Calculated properties

## CSc4 in P-3m1
r²SCAN results
states at the Fermi level per eV per atom of its element (Sc 3d): 0.65
states at the Fermi level per eV per atom of its element (C 2p): 0.019

## GeIn2S4 in Pnma, Sn at the In position, 4c site (0.07, 0.25, 0.1)
r2SCAN with HSE06 band edges results
unpaired electrons (charge +1): 0.00
unpaired electrons (charge 0): 1
unpaired electrons (charge -1): 0.00

## amorphous Si-Mg-La-O-N (cation ratio Si:Mg:La = 53:39:8, N/(N+O) = 0.15)
r2SCAN+rVV10 results
remark: a learned potential made the glass
Cahill-Pohl minimum thermal conductivity at 300 K: 1.2 W/(m K)
Cahill-Pohl minimum thermal conductivity at high temperature: 1.4 W/(m K)
longitudinal speed of sound: 6.55 km/s
transverse speed of sound: 3.49 km/s

## ordered CdSe0.5S0.5 in P-4m2, S-site vacancy, growth conditions giving the lowest defect formation energy
r2SCAN+rVV10 with HSE06 band edges results
formation energy with Fermi level at valence band top (charge +2): -0.67 eV
formation energy with Fermi level at valence band top (charge +1): 0.83 eV
formation energy with Fermi level at valence band top (charge 0): 1.45 eV
formation energy with Fermi level at valence band top (charge -1): 3.44 eV
formation energy with Fermi level at valence band top (charge -2): 5.64 eV